Calculated properties

| Formula | Theory | Remark | Relative formation volume [%] | Heat of formation [eV/atom] | Energy with respect to the most stable combination of other phases [eV/atom] |
|---|---|---|---|---|---|
| PtSn with Fe on 5 of 10 Pt sites | DFT (r2SCAN) | it fails the test of stability | -4.14 | -0.284 | 0.10 |
| Ni₃Ga alloyed with Ag at 4 of 15 Ni positions and Sb at 2 of 5 Ga positions | DFT (r2SCAN) | it fails the test of stability | -13.5 | -0.0485 | 0.17 |